DFT results

tetragonal Zr3Ga [#139] was studied in r2SCAN meta-GGA, where its optical absorption per unit volume of a small spherical particle in water between 400 and 700 nm equals 13 μm²/μm³ and its optical absorption per unit volume of a small spherical particle in water between 700 and 1350 nm equals 4.6 μm²/μm³.

tetragonal La4MgAg5 [#123] was studied in r2SCAN meta-GGA, where its optical absorption per unit volume of a small spherical particle in water between 400 and 700 nm equals 27 μm²/μm³ and its optical absorption per unit volume of a small spherical particle in water between 700 and 1350 nm equals 6.4 μm²/μm³.

Within r2SCAN meta-GGA, orthorhombic Cu4GaSn [#63] is found to have an optical absorption per unit volume of a small spherical particle in water between 400 and 700 nm of 16 μm²/μm³ and an optical absorption per unit volume of a small spherical particle in water between 700 and 1350 nm of 2.5 μm²/μm³.

orthorhombic SrC8 [#70] was studied in r2SCAN meta-GGA, where its optical absorption per unit volume of a small spherical particle in water between 400 and 700 nm equals 66 μm²/μm³ and its optical absorption per unit volume of a small spherical particle in water between 700 and 1350 nm equals 8.8 μm²/μm³.

tetragonal YZrRuIr [#99] was studied in r2SCAN meta-GGA, where its optical absorption per unit volume of a small spherical particle in water between 400 and 700 nm equals 15 μm²/μm³ and its optical absorption per unit volume of a small spherical particle in water between 700 and 1350 nm equals 4.8 μm²/μm³.

Within r2SCAN meta-GGA, tetragonal Ca2Pt3AgGe4 [#115] is found to have an optical absorption per unit volume of a small spherical particle in water between 400 and 700 nm of 31 μm²/μm³ and an optical absorption per unit volume of a small spherical particle in water between 700 and 1350 nm of 5.0 μm²/μm³.

Within r2SCAN meta-GGA, CaPtAl4 [Cmcm] is found to have an optical absorption per unit volume of a small spherical particle in water between 400 and 700 nm of 15 μm²/μm³ and an optical absorption per unit volume of a small spherical particle in water between 700 and 1350 nm of 4.5 μm²/μm³.

Within r2SCAN meta-GGA, tetragonal ThAu2Al2 [#129] is found to have an optical absorption per unit volume of a small spherical particle in water between 400 and 700 nm of 18 μm²/μm³ and an optical absorption per unit volume of a small spherical particle in water between 700 and 1350 nm of 6.3 μm²/μm³.

Within r2SCAN+rVV10, BaSn2Bi [Cmcm] is found to have an optical absorption per unit volume of a small spherical particle in water between 400 and 700 nm of 17 μm²/μm³ and an optical absorption per unit volume of a small spherical particle in water between 700 and 1350 nm of 3.9 μm²/μm³.

Within r2SCAN meta-GGA, tetragonal Sc2ZrRu5Si2 [#127] is found to have an optical absorption per unit volume of a small spherical particle in water between 400 and 700 nm of 9.5 μm²/μm³ and an optical absorption per unit volume of a small spherical particle in water between 700 and 1350 nm of 5.8 μm²/μm³.

tetragonal Nb2VRu5B2 [#127] was studied in r2SCAN meta-GGA, where its optical absorption per unit volume of a small spherical particle in water between 400 and 700 nm equals 5.6 μm²/μm³ and its optical absorption per unit volume of a small spherical particle in water between 700 and 1350 nm equals 1.7 μm²/μm³.

Within r2SCAN meta-GGA, Ba3Mg2Au4 [C2/m] is found to have an optical absorption per unit volume of a small spherical particle in water between 400 and 700 nm of 41 μm²/μm³ and an optical absorption per unit volume of a small spherical particle in water between 700 and 1350 nm of 5.8 μm²/μm³.

Within r2SCAN meta-GGA, MgPt7Ge2Bi2 [I4/mmm] is found to have an optical absorption per unit volume of a small spherical particle in water between 400 and 700 nm of 14 μm²/μm³ and an optical absorption per unit volume of a small spherical particle in water between 700 and 1350 nm of 4.1 μm²/μm³.

Within r2SCAN meta-GGA, tetragonal Hf4IrAg [#123] is found to have an optical absorption per unit volume of a small spherical particle in water between 400 and 700 nm of 13 μm²/μm³ and an optical absorption per unit volume of a small spherical particle in water between 700 and 1350 nm of 5.4 μm²/μm³.

Within r2SCAN meta-GGA, triclinic AcPd4H6 [#1] is found to have an optical absorption per unit volume of a small spherical particle in water between 400 and 700 nm of 18 μm²/μm³ and an optical absorption per unit volume of a small spherical particle in water between 700 and 1350 nm of 8.5 μm²/μm³.

Within r2SCAN meta-GGA, TaNb2W [Fm-3m] is found to have an optical absorption per unit volume of a small spherical particle in water between 400 and 700 nm of 12 μm²/μm³ and an optical absorption per unit volume of a small spherical particle in water between 700 and 1350 nm of 5.4 μm²/μm³.